Calculated properties

- Au1 N1 Ta1 V2 (P4/mmm, no. 123): r2SCAN largest sphere-integrated spin magnetic moment 1.41 Bohr magnetons, energy of the most stable non-altermagnetic spin configuration with respect to the most stable altermagnetic one -56 meV per magnetic atom
- Ag6 S8 Ta1 V1 (P-4m2, no. 115): r2SCAN+rVV10 energy above the convex hull 46 meV/atom, crystal binding energy relative to isolated atoms 4.02 eV per atom, crystal density 4.43 g/cm^3, formation energy E_f calculated with spin–orbit coupling (SOC) -0.463 eV per atom
- ThPu2Se3 (C2/m): r2SCAN+rVV10 N(EF) 0.62 per eV per atom
- Au3 Ba4 Ge1 (Pmm2, no. 25): r2SCAN C44 14.9 GPa, C55 12.8 GPa, C66 16.1 GPa
- Ni2 Os4 Sc3 (C2/m, no. 12): r2SCAN, quasi-harmonic to first order r²SCAN orientation-averaged coefficient of linear thermal expansion at room temperature 7.3 ×10⁻⁶ K⁻¹, average linear thermal expansion coefficient from 300 to 1000 K calculated with r2SCAN 7.8 ×10⁻⁶ K⁻¹, average Grüneisen parameter at room temperature (r2SCAN) 1.81, r2SCAN thermal pressure coefficient at room temperature 4.62 MPa/K
- Au1 Ba2 Ca1 (P4mm, no. 99): r2SCAN crystal binding energy relative to isolated atoms 2.78 eV per atom, crystal density 5.11 g/cm^3, formation energy E_f calculated with spin–orbit coupling (SOC) -0.390 eV per atom
- Ga1 Ni1 Rh6 (C2/m, no. 12): r2SCAN plasma energy 3.47 eV, √⟨v_F²⟩ 2.59 ×10⁵ m/s, ρ0 × λ 12.5 ×10⁻¹⁶ Ω m², minimum plasma energy ħω_p 2.95 eV, largest principal value of ωp 3.73 eV, product of resistivity and electron mean free path along the most favourable axis 11.4 ×10⁻¹⁶ Ω m²
- S16 Sb6 Se9 Ti8 (P1, no. 1): r2SCAN+rVV10 average volume per atom 23.6 Å³ per atom
- Ir1 Sn2 Y1 (Cmcm, no. 63): r2SCAN average volume per atom 21.9 Å³ per atom
- TiNb2Ru6Al3 (C2/m): EV93 near-Fermi-level density of states (DOS, window half-width ≈ 0.4 eV) 0.497 states/eV per atom
- Br4 Na1 Np1 (Imma, no. 74): r2SCAN+rVV10 unsigned on-site spin magnetic moment (Np, w/ SOC) 3.61 Bohr magnetons
- Ga1 Ni2 Ti1 (P4/mmm, no. 123): PBEsol θD from elastic constants 378.8 K
- Te (P3121, no. 152), shear strain of +3% between the [0001] and [1-100] directions: HSE06 lowest zone-center optical phonon frequency (negative if imaginary) 82.13 1/cm
- 3R-InSe, hole carriers: PBEsol on HSE06 bands+SOC drift mobility along the a axis at room temperature 48 cm²/(V s), μ_drift (∥ c, 300 K) 360 cm²/(V s)
- cubic InP (F-43m, no. 216), selenium–vacancy complex (Se_P–V_P): HSE06 total spin moment for q = +2 0 Bohr magnetons
- Al7 Au4 Ca3 (C2/m, no. 12): r2SCAN interband contribution to ε2 at 0.5 eV 68, interband contribution to ε2 at 0.75 eV 70, interband contribution to ε2 at 1 eV 56, interband contribution to ε2 at 1.25 eV 41, interband contribution to ε2 at 1.5 eV 30, interband contribution to ε2 at 2 eV 20
- Hf7 O16 Ti1 (P1, no. 1), substitutional nitrogen on the oxygen site (N_O), on the 1a site, fractional coordinates 0.88, 0.13, 0.76: r2SCAN with HSE06 band edges (remark: further charges may be stable) ε(3+/2+) − Ev 1.34 eV, Ec − ε(3+/2+) 3.40 eV, ε(2+/−) − Ev 1.48 eV, Ec − ε(2+/−) 3.27 eV
- S4 Sn1 U1 (C2/m, no. 12): r2SCAN+rVV10 electron effective mass 3.90 m_e
- Fe1 Ga1 Mn1 O4 (Imma, no. 74): r2SCAN+U largest atomic magnetic moment 3.45 Bohr magnetons, saturation magnetization 0.00 T, E(lowest non-FM order) − E(FM) -49 meV per magnetic atom; vs experiment: Fe1 Ga1 Mn1 O4 (spinel, Fd-3m): saturation moment per atom = 0.119 μB (quenched)
- Ag3 F1 S1 (R3, no. 146): r2SCAN wavenumber of the highest-lying longitudinal polar phonon 303 1/cm
- AgBiSe2 (R-3m): r2SCAN+rVV10 electron effective mass 0.25 m_e
- Mn2 Ni1 O6 Sn1 (P1, no. 1): r2SCAN+U TC 147 K, magnetic transition temperature (MFA) 211 K, ΘCW 134 K, energy width of the spin-wave spectrum 55 meV, spin-wave stiffness coefficient 94 meV Å², exchange stiffness A 2.1 pJ/m
- spinel Y2MgS4, vacancy on the magnesium sublattice (V_Mg), at the allowed chemical potentials that minimize its formation energy: r2SCAN with HSE06 band edges formation energy for EF in the middle of the band gap 1.60 eV
- Al3 Ga1 O6 (P-1, no. 2), substitutional neodymium on the gallium site (Nd_Ga): r2SCAN with HSE06 band edges E_ZPL (electron capture, initial charge +1) 4.71 eV, Franck–Condon shift for electron capture at charge +1 1.45 eV, average phonon energy for electron capture in charge state +1 72 meV, lower limit of the Huang-Rhys parameter for electron capture at q = +1 20.2, classical nonradiative multiphonon (NMP) barrier for electron capture in charge state +1 1.83 eV, PL peak position for radiative electron capture by the +1 charge state 3.26 eV